Calculated properties

rhombohedral AlZrC2 in #166; r2SCAN meta-GGA; unit cell volume (hexagonal axes, 12 atoms): 138.1 Å³
monoclinic BaAgAuF6 in #5; HSE03; cell volume: 334.1 Å³; number of atoms in the cell: 18
tetragonal Hg2Cd2ZnSe5 in #119; r2SCAN+rVV10; unit cell volume: 546.8 Å³; number of formula units Z: 2
ilmenite-type magnesium metagermanate in #148; PET-OMAD-S (machine-learned potential); cell volume V (hexagonal axes, 30 atoms): 293.7 Å³; volume per atom: 9.791 Å³
tetragonal LaCuP2 in #119; GGA-PBEsol; unit cell volume (8 atoms): 149.2 Å³; volume per atom: 18.65 Å³
trigonal HgZnS2 in #156; MACE-MPA-0 (machine-learned potential); unit cell volume: 93.59 Å³; number of formula units Z: 1
orthorhombic Ba2MgSb2 in #36; r2SCAN+D3(BJ); volume of the conventional unit cell (Z = 4): 760.2 Å³
SbSeO in I4/mmm; PBEsol+D3(BJ); unit-cell volume: 218.4 Å³; number of atoms in the cell: 12
NiCuBi in P4/nmm; r2SCAN meta-GGA; cell volume: 100.2 Å³; number of atoms in the cell: 6
monoclinic In5GaPAs5 in #8; r2SCAN meta-GGA; unit cell volume: 647.3 Å³; number of atoms in the cell: 24
Ta3Tc in P4/mmm; r2SCAN meta-GGA; unit-cell volume: 67.80 Å³; number of atoms in the cell: 4
hcp lutetium; PET-OMat-S (machine-learned potential); unit cell volume: 59.00 Å³; number of atoms in the cell: 2
HfRh2Zn in Immm; HSE06 hybrid DFT; unit cell volume: 121.0 Å³; number of formula units Z: 2
GaAl4N2As3 in R3m; GGA-PBEsol; cell volume (hexagonal axes): 522.5 Å³; number of formula units Z: 3
YScSi2O7 in C2; PET-OMat-S (machine-learned potential); volume of the unit cell (Z = 2): 274.6 Å³; volume per atom: 12.48 Å³
hexagonal Ba2AgAsTe in #194; r2SCAN+rVV10; conventional cell volume: 331.3 Å³; number of formula units Z: 2
monoclinic Li2SrCaMg2Si2N6 in #5; GGA-PBEsol; unit-cell volume: 334.0 Å³; number of formula units Z: 2; volume per atom: 11.93 Å³
cubic RhPtSi in #216; r2SCAN meta-GGA; unit-cell volume: 177.5 Å³; number of atoms in the cell: 12
hexagonal CaGa9ZrO15(BO3) in #176; r2SCAN meta-GGA; volume of the unit cell (Z = 2): 615.6 Å³
trigonal Zn2SSe in #156; MACE-MPA-0 (machine-learned potential); conventional cell volume: 88.03 Å³; number of formula units Z: 1
Mo4Cr9 in R-3m; r2SCAN+rVV10; unit cell volume (hexagonal axes): 497.7 Å³; number of formula units Z: 3
trigonal SnPb2S3 in #164; MACE-MPA-0 (machine-learned potential); cell volume V: 158.9 Å³; number of atoms in the cell: 6; volume per atom: 26.48 Å³
orthorhombic Sc2Mn2Os3B4 in #55; GGA-PBE; unit cell volume (Z = 2): 245.7 Å³
rhombohedral CdZn3SeTe3 in #160; HISS; unit cell volume (hexagonal axes, 24 atoms): 682.6 Å³